Calculated properties

Compound, Symmetry, Case, Theory, Surface ionization energy [eV]
Tl2PbCu(NO2)6, Fmmm, "(010) surface, ending in half a plane of Tl2O4 over N, from the bulk band edges", hybrid DFT (HSE06), 6.51